| Compound | Space group | Theory | Result |
|---|---|---|---|
| In3Y7O2 | I4/mmm | r²SCAN | volume of the conventional unit cell (24 atoms) 569.5 Å³; volume per atom 23.73 Å³ |
| Mg2CaF6 | P-31m | r²SCAN | cell volume V (9 atoms) 112.2 Å³; volume per atom 12.47 Å³ |
| Ga4Cu2Te7 | C2 | HSE06 | unit cell volume 761.0 Å³; number of atoms in the cell 26 |
| Rb2GeF6 | P63mc | r²SCAN | unit cell volume (Z = 2) 293.0 Å³; volume per atom 16.28 Å³ |
| HfAg3NaS4 | Imm2 | PBEsol | unit-cell volume (Z = 4) 912.0 Å³ |
| Y2TeS | R-3m | r²SCAN | cell volume (hexagonal axes) 300.8 Å³; number of formula units Z 3 |
| BaSiCO | P3m1 | SevenNet-0 (machine-learned potential) | cell volume (Z = 1) 65.28 Å³ |
| MoZr15Pb16O48 | P1 | r²SCAN | cell volume V (Z = 1) 1157 Å³ |